{"compound": "ZnIn2SnO6", "space_group": "R3", "system": "temperature: 300, carriers: holes, doping: 19", "method": "r2SCAN", "p-type power factor anisotropy at room temperature (AMSET, best-axis peak over worst-axis value at the same doping)": 1.1, "peak p-type ZT at room temperature with an assumed lattice thermal conductivity": 0.17, "deformation potential constant for holes [eV]": 1.1, "electronic dielectric constant supplied to AMSET": 4.4, "static dielectric constant used in AMSET": 13.3}